Simulation summary

## Sr₂CdWO₆ (space group P2₁/c, monoclinic)
DFT-r2SCAN results
calculated least direct gap slope with log volume: 1.00 eV
hydrostatic bulk modulus: 137 GPa

## barium zinc fluoride (space group Cmc2₁, orthorhombic)
DFT-r2SCAN results
calculated least direct gap slope with log volume: -1.13 eV
hydrostatic bulk modulus: 57.6 GPa